Computed values

With r2SCAN, we obtain for WVB2 [Pmc21] a shear modulus of 223 GPa, a Young's modulus of 546 GPa, a Poisson ratio of 0.22, a density of 11 g/cm³, a hydrostatic bulk modulus of 327 GPa and a universal anisotropy index of 0.13. Calculations on C7H4N2O2 [P212121] with r2SCAN+rVV10 yield a mean Bader basin volume (C) of 11.4 Å³, a mean Bader basin volume (H) of 5.7 Å³, a mean Bader basin volume (O) of 15.4 Å³ and a mean Bader basin volume (N) of 11.9 Å³. With SevenNet-0 (machine-learned potential), we obtain for ZrCaN2 [R-3m] a lowest optical phonon at the zone centre (negative if imaginary) of 108.2 cm⁻¹. With r2SCAN, we obtain for GaPd4Si [Pnma] a volume of 14.6 Å³ per atom.